First-principles data

Calculations on Al4Ni2GdCa [Amm2] with r2SCAN yield a ΔE_hull of 5 meV/atom, an atomisation energy per atom of 4.29 eV atom⁻¹, a density of states at the Fermi energy of 0.48 per eV per atom, a band-structure Sommerfeld coefficient γ_band of 9.12 mJ/(mol K²) and a mass density of 4.81 g/cm³. With r2SCAN, we obtain for DyRh3B [Pm-3m] a ΔE_hull of 0.0 meV/atom, a density of states at the Fermi energy of 0.61 per eV per atom, a band-structure Sommerfeld coefficient γ_band of 7.25 mJ/(mol K²), a mass density of 11.06 g/cm³ and a net moment of the non-4f electrons of 0.51 μB per formula unit. With r2SCAN+rVV10, we obtain for BiCdSb [P-1] a ΔE_hull of 118 meV/atom, an atomisation energy per atom of 2.16 eV atom⁻¹, a density of states at the Fermi energy of 0.28 per eV per atom, a band-structure Sommerfeld coefficient γ_band of 1.98 mJ/(mol K²), a mass density of 8.29 g/cm³ and a formation energy per atom including spin-orbit coupling of 0.081 eV atom⁻¹. With r2SCAN+U, we obtain for RhFeLi4O6 [C2] a ΔE_hull of 5 meV/atom, a density of states at the Fermi energy of 0.14 per eV per atom, a band-structure Sommerfeld coefficient γ_band of 4.1 mJ/(mol K²) and a mass density of 4.47 g/cm³. With r2SCAN+U, harmonic, at constant volume, we obtain for AlVO4 (aluminium vanadate) [P3121] (element: V) a harmonic lattice specific heat at T = 298 K at the r²SCAN+U level of 100.8 J/(mol K). Calculations on BaRh2Sn [P63/mmc] with PBEsol+DMFT yield a Sommerfeld parameter γ of 7.368 mJ/(mol K²). Calculations on In2Mg2Ba [P4/nmm] with r2SCAN yield a ΔE_hull of 44 meV/atom, an atomisation energy per atom of 2.43 eV atom⁻¹, a density of states at the Fermi energy of 0.53 per eV per atom, a band-structure Sommerfeld coefficient γ_band of 6.20 mJ/(mol K²) and a mass density of 4.62 g/cm³. With r2SCAN, we obtain for Ni2Zr2Ge [C2/c] a ΔE_hull of 89 meV/atom, an atomisation energy per atom of 5.52 eV atom⁻¹, a density of states at the Fermi energy of 0.84 per eV per atom, a band-structure Sommerfeld coefficient γ_band of 9.95 mJ/(mol K²) and a mass density of 7.83 g/cm³. Calculations on Sc6P3SeS2 [C2/m] with r2SCAN yield a ΔE_hull of 9 meV/atom, an atomisation energy per atom of 5.48 eV atom⁻¹, a density of states at the Fermi energy of 0.37 per eV per atom, a band-structure Sommerfeld coefficient γ_band of 10.3 mJ/(mol K²) and a mass density of 3.73 g/cm³. Calculations on AlFe3V2 [Cmmm] with r2SCAN yield a ΔE_hull of 86 meV/atom, an atomisation energy per atom of 4.62 eV atom⁻¹, a density of states at the Fermi energy of 0.63 per eV per atom, a band-structure Sommerfeld coefficient γ_band of 8.94 mJ/(mol K²) and a mass density of 6.85 g/cm³. With r2SCAN, we obtain for PdRuNb2 [P4/mmm] a ΔE_hull of 85 meV/atom, an atomisation energy per atom of 6.07 eV atom⁻¹, a density of states at the Fermi energy of 0.66 per eV per atom, a band-structure Sommerfeld coefficient γ_band of 6.28 mJ/(mol K²) and a mass density of 10.19 g/cm³. With r2SCAN, we obtain for Pd9Si2 [Pnma] a ΔE_hull of 0.0 meV/atom, an atomisation energy per atom of 4.65 eV atom⁻¹, a density of states at the Fermi energy of 0.42 per eV per atom, a band-structure Sommerfeld coefficient γ_band of 10.9 mJ/(mol K²) and a mass density of 10.52 g/cm³. Experiment gives it a density of 10.65 g/cm³ (orthorhombic, calculated from X-ray cell).